When RbLiTcBr6 in P-31c, #163 is calculated with r2SCAN+rVV10, the site-averaged Tc spin moment (incl. induced contributions) is 3 μB.

We ran DFT-LDA on Mn3Se4Te2 in P3m1 and found that its density of states within about 0.4 eV of the Fermi energy is 0.485 states/eV per atom, its spin polarization near the Fermi level is 28.46 % and its maximum atom-resolved spin moment is 3.605 μB.